Simulation summary

N3VZr2 [I4/mmm] was studied in MACE-MPA-0 (machine-learned potential) (remark: not the ground state), where its bulk modulus K equals 238 GPa. Within GGA-PBEsol, AlN2Sc [P3m1] (biaxially strained by +1.2% in the (0001) plane) (remark: without LO-TO splitting) is found to have a highest optical phonon frequency at Γ of 648 1/cm.